| crystal | space group | theory | dip position in the reflection spectrum [nm] | reflectivity at the bottom of the spectral dip [%] |
|---|---|---|---|---|
| La$_2$C$_2$F | C2/c | r²SCAN | 660 | 40 |
| LaPtAl4Ge2 | R-3m | r²SCAN | 400 | 41 |
| Cr$_2$MnRu | Pmmm | r²SCAN | 550 | 52 |
| Na$_2$AgPbF$_6$ | R3 | r²SCAN | 610 | 0.0 |
| V2Ru | C2/m | r²SCAN | 580 | 59 |
| HfCo4Ir | F-43m | r²SCAN | 520 | 51 |
| SrCuSi2 | P21/m | r²SCAN | 580 | 43 |
| Ba$_2$ScPt$_4$Sn$_3$ | P-4m2 | r²SCAN | 560 | 42 |
| V$_4$W | R-3m | r²SCAN | 430 | 52 |
| LaYIr2B2N2 | P4mm | r²SCAN | 520 | 30 |
| RhAuBi$_4$ | P4/mmm | r²SCAN+rVV10 | 520 | 56 |
| ScPt$_{12}$Sn$_3$ | P4/mmm | r²SCAN | 740 | 55 |